## Sr2Ca2Sb2Se [I4/mmm, tetragonal]
TPSSh results
unit cell volume: 491.4 Å³
number of atoms in the cell: 14

## lithium oxide [Fm-3m, cubic]
PET-OMat-S (machine-learned potential) results
unit cell volume: 99.05 Å³
number of formula units Z: 4

## intermetallic TiPtNiZn [I-4m2, tetragonal]
r2SCAN results
unit cell volume: 108.1 Å³
number of formula units Z: 2

## silver antimonide Ag3Sb [Pm-3m, cubic]
PBEsol results
unit cell volume (Z = 1): 74.06 Å³

## aluminum lutetium scandium oxide Al3LuSc2O9 [P3m1, trigonal]
r2SCAN results
unit cell volume: 174.9 Å³
number of formula units Z: 1

## tungsten tantalum oxide WTa3O8 [Cmmm, orthorhombic]
revPBE results
unit cell volume: 286.5 Å³
number of atoms in the cell: 24

## C40 VSi2 [P6222]
PBEsol results
unit cell volume: 112.9 Å³
number of atoms in the cell: 9

## Y2Co4Si3P [P4mm, tetragonal]
r2SCAN results
unit cell volume (10 atoms): 142.6 Å³
volume per atom: 14.26 Å³